DFT results

K2MnP2S7 (P-1) / r2SCAN+rVV10 / energy of formation -0.86 eV/atom
HgNi2S3 (P-3m1) / DFT (r2SCAN) / states at Fermi level with spin-orbit coupling 0.18 per eV per atom
HfPd6Pt5 (Immm) / DFT (r2SCAN) / energy of formation -0.36 eV/atom
Hg2Cd3S4Te (R3m) / DFT-PBEsol / calculated band gap 0.00 eV
Y2Rh5ZnGe2 (P4/mbm) / DFT (r2SCAN) / elastic constant (C11) 196 GPa / elastic constant (C12) 148 GPa / elastic constant (C13) 113 GPa / elastic constant (C33) 246 GPa / elastic constant (C44) 64.4 GPa / elastic constant (C66) 77.1 GPa
Mg2Si (111) on an InGaZnO4 (11-20) substrate / r2SCAN+rVV10 / work of separation 1.78 J/m² / shortest distance across 1.95 Å / interface dipole -1.13 eV
LaNi2Si2 (I4/mmm) / DFT (r2SCAN) / unscreened plasma energy of free electrons 4.70 eV / least unscreened plasma energy over polarisations 4.38 eV / lowest plasmon 15.31 eV / sunlight absorbed by an opaque piece 46 % / daylight through a 10 nm film 37 % / width of hyperbolic range 0.00 eV
InGaAs2 (100) [zincblende (110)] on a CdCN2 (01-12) substrate / r2SCAN+rVV10 / work of separation 0.481 J/m² / shortest distance across 2.34 Å / interface dipole 0.736 eV
Nb3Te0.75Pt0.25 (Pm-3n), disordered solid solution / DFT (r2SCAN) / energy of formation -0.27 eV/atom
SrAgBi2 (P4/nmm) / r2SCAN+rVV10 / resistivity times mean free path along worst axis 29.0 ×10⁻¹⁶ Ω m²
MoO3 (Pc), electrons / HSE06 + spin-orbit coupling / Seebeck coefficient at 300 K (doping 1e+18 per cm³) -563 μV/K / Seebeck coefficient at 300 K (doping 1e+19 per cm³) -364 μV/K / Seebeck coefficient at 300 K (doping 1e+20 per cm³) -168 μV/K / Seebeck coefficient at 300 K (doping 1e+21 per cm³) -26 μV/K
LaAsO4 (I41/a) / DFT (r2SCAN) / vibrational free energy (50 K) 69 meV/atom / vibrational free energy (100 K) 68 meV/atom / vibrational free energy (200 K) 58 meV/atom / vibrational free energy (298 K) 41 meV/atom / vibrational free energy (600 K) -48 meV/atom / vibrational free energy (1000 K) -220 meV/atom
NiCu (P63/mmc) / r2SCAN + spin-orbit coupling / orbital moments (spins along c, Ni) 0.046 μB / orbital moments (spins along a, Ni) 0.035 μB
Ba2Pd4PtBi3 (P-4m2) / r2SCAN+rVV10 / colour CIELAB (L*) 75 / colour CIELAB (a*) -2 / colour CIELAB (b*) 16 / colour CIELAB (C*) 16
SnAs2O4 (P21/c), T = 300 K / DFT (r2SCAN) / median free path (heat carriers) 11 nm / median speed (heat carriers) 1.7 km/s / median lifetime (heat carriers) 6.4 ps
Sr3Al2HfO9 (P-3m1) / DFT (r2SCAN) / mean Bader charge (Sr) 1.62 e / mean Bader charge (Al) 2.60 e / mean Bader charge (Hf) 2.64 e / mean Bader charge (O) -1.41 e